First-principles data

crystal; symmetry; system; theory; result; observed
TaOCl3; P42/mnm; -; r2SCAN+rVV10; "D_calc 4.46 g/cm3; decomposition energy (negative if stable) -16 meV per atom; atomisation energy per atom 5.11 eV per atom"; -
Zr4CN3; No. 221; -; r²SCAN; "D_calc 7.07 g/cm3; decomposition energy (negative if stable) 5 meV per atom; atomisation energy per atom 7.33 eV per atom; DOS at EF 0.29 per eV per atom"; -
Sr3MnSnO7; No. 107; -; r2SCAN+U; "D_calc 5.75 g/cm3; decomposition energy (negative if stable) 47 meV per atom"; -
TiCuSn; No. 186; -; r²SCAN; "D_calc 7.59 g/cm3; decomposition energy (negative if stable) 9 meV per atom; atomisation energy per atom 4.18 eV per atom; DOS at EF 0.45 per eV per atom"; -
sodium aluminum sulfate; No. 148; -; r²SCAN; "D_calc 2.88 g/cm3; decomposition energy (negative if stable) 21 meV per atom; atomisation energy per atom 4.77 eV per atom"; NaAl(SO4)2 (monoclinic, C2/m): density = 2.85 g/cm³
Sc2CF2; No. 166; -; r²SCAN; "D_calc 3.45 g/cm3; decomposition energy (negative if stable) 13 meV per atom; atomisation energy per atom 6.17 eV per atom"; -
MoGeC2; No. 160; -; r²SCAN; "D_calc 6.400 g/cm3; average nearest-neighbor distance ⟨dNN⟩ 1.991 Å; cell length a 3.187 Å; lattice constant c 17.04 Å; mean distance between the germanium site and the 4 closest atoms 1.980 Å"; -
lanthanum cobalt manganite; No. 12; -; r²SCAN; "D_calc 6.94 g/cm3; atomisation energy per atom 6.11 eV per atom"; -
lanthanum titanium oxynitride; No. 19; -; GGA-PBE; "D_calc 6.14 g/cm3; decomposition energy (negative if stable) 42 meV per atom; atomisation energy per atom 6.90 eV per atom"; -
RuRh4Ga5; No. 12; -; r²SCAN; "D_calc 10.61 g/cm3; decomposition energy (negative if stable) 0 meV per atom; atomisation energy per atom 4.91 eV per atom; DOS at EF 0.19 per eV per atom"; -
manganese(II) fluoride; No. 227; -; r²SCAN; "D_calc 3.15 g/cm3; decomposition energy (negative if stable) 131 meV per atom; atomisation energy per atom 4.42 eV per atom"; MnF2 (P42/mnm): density = 3.98 g/cm³ (given as specific gravity), cohesive energy = 4.44 eV per atom (heats of formation)
Ba3Ir7Zn4In4; No. 65; -; r²SCAN; "D_calc 11.22 g/cm3; atomisation energy per atom 4.23 eV per atom; DOS at EF 0.51 per eV per atom"; -
ScMgB; No. 194; no spin; r²SCAN; "D_calc 2.65 g/cm3; atomisation energy per atom 4.42 eV per atom; DOS at EF 0.79 per eV per atom"; -
TmTl; Pm-3m; -; r²SCAN; "D_calc 11.99 g/cm3; decomposition energy (negative if stable) 26 meV per atom; DOS at EF 0.72 per eV per atom"; -
NiPd2Al3; No. 65; -; r²SCAN; "D_calc 7.27 g/cm3; decomposition energy (negative if stable) 45 meV per atom; atomisation energy per atom 4.74 eV per atom; DOS at EF 0.31 per eV per atom"; -
CdNi2F9; No. 143; -; r2SCAN+U; D_calc 4.58 g/cm3; -
NaMn2N2; No. 139; -; r²SCAN; "D_calc 3.93 g/cm3; decomposition energy (negative if stable) 138 meV per atom; atomisation energy per atom 3.77 eV per atom; DOS at EF 0.63 per eV per atom"; -
In2ZrI6; No. 87; -; optB86b-vdW; "D_calc 5.17 g/cm3; decomposition energy (negative if stable) 26 meV per atom"; -
Li3Ru4Rh2Si3; No. 139; -; r²SCAN; "D_calc 8.29 g/cm3; atomisation energy per atom 5.09 eV per atom; DOS at EF 0.74 per eV per atom"; -
Li2MnVO4; No. 74; -; r2SCAN+U; "D_calc 4.08 g/cm3; decomposition energy (negative if stable) 77 meV per atom"; -
Ti3Sn2; No. 166; -; r²SCAN; "D_calc 5.97 g/cm3; decomposition energy (negative if stable) 123 meV per atom; atomisation energy per atom 4.38 eV per atom; DOS at EF 0.54 per eV per atom"; -
CuMn2NTe; No. 123; -; r²SCAN; "D_calc 7.00 g/cm3; decomposition energy (negative if stable) 253 meV per atom; atomisation energy per atom 3.70 eV per atom; DOS at EF 0.05 per eV per atom"; -
NaScHfO4; No. 38; -; r²SCAN; "D_calc 6.08 g/cm3; atomisation energy per atom 6.59 eV per atom"; -
cesium lead fluoride; No. 62; -; r²SCAN; "D_calc 5.93 g/cm3; atomisation energy per atom 3.93 eV per atom"; CsPbF3 (Pm-3m): density = 6 g/cm³
lithium metaborate; No. 19; -; r²SCAN; "D_calc 2.19 g/cm3; decomposition energy (negative if stable) 22 meV per atom; atomisation energy per atom 5.90 eV per atom"; LiBO2 (P21/c): density = 2.18 g/cm³
GeBrF3; No. 107; -; rev-vdW-DF2; "D_calc 3.77 g/cm3; decomposition energy (negative if stable) 73 meV per atom"; -
Rb2LiScSb2; No. 72; -; r²SCAN; "D_calc 3.70 g/cm3; decomposition energy (negative if stable) -56 meV per atom; atomisation energy per atom 2.89 eV per atom"; -
Ta4CoSi; P4/mcc; -; r²SCAN; "D_calc 14.22 g/cm3; atomisation energy per atom 7.28 eV per atom; DOS at EF 0.71 per eV per atom"; -
HgZnPo2; No. 122; -; r2SCAN+rVV10; "D_calc 8.28 g/cm3; decomposition energy (negative if stable) 15 meV per atom; atomisation energy per atom 1.97 eV per atom; DOS at EF 0.01 per eV per atom"; -
Ca2ZnP2; No. 36; -; r²SCAN; "D_calc 3.14 g/cm3; decomposition energy (negative if stable) -65 meV per atom; atomisation energy per atom 3.64 eV per atom"; -
EuMg(CO3)2; No. 155; -; r²SCAN; "D_calc 4.27 g/cm3; decomposition energy (negative if stable) 35 meV per atom; atomisation energy per atom 5.88 eV per atom"; -
Li15Sr2Ga2; No. 166; -; GGA-PBEsol; "D_calc 1.71 g/cm3; DOS at EF 0.48 per eV per atom"; -